Calculated properties

compound	space group	method	E<sub>f</sub> [eV atom⁻¹]	measured
MoWTaAg	Cmm2, no. 35	PET-OMat-S (machine-learned potential)	0.24	-
W<sub>3</sub>Si<sub>4</sub>	I4/mmm, no. 139	r²SCAN	-0.27	-
Hg4SSe2Te	I-42m	PET-OMat-S (machine-learned potential)	-0.16	-
ScTe (scandium monotelluride)	P6<sub>3</sub>/mmc, no. 194	r²SCAN+D3(BJ)-ATM	-1.37	-
Ta<sub>2</sub>LiNaS<sub>4</sub>	P-3m1, no. 164	r²SCAN	-1.41	-
TaInS<sub>2</sub>	P-6m2, no. 187	r²SCAN	-1.01	-
LaMn3AlN4	C2/m	r²SCAN	-1.00	-
AlB2-type scandium diboride	P6/mmm, no. 191	r²SCANh	-0.91	formation enthalpy = -63.3 kcal/mol, or -0.915 eV/atom (298 K)
Mg5In2Sn4	P2/m	r²SCAN	-0.01	-
Al<sub>4</sub>NiAgRu<sub>2</sub>	P4mm, no. 99	GGA-PBEsol	-0.54	-
BeZnCuAg<sub>3</sub>Si<sub>2</sub>Se<sub>7</sub>S	P1, no. 1	r²SCAN	-0.49	-
KNaCdTe2	I-4m2	HSE06	-0.89	-
zinc gallate spinel	-	vdW-DF-C09	-2.01	-
SnRuZrMg	F-43m, no. 216	r²SCAN	-0.41	-
GeMo<sub>2</sub>N<sub>4</sub>	Cm, no. 8	r²SCAN	-0.39	-
SmTe2	P4/nmm	r²SCAN+rVV10	-1.46	-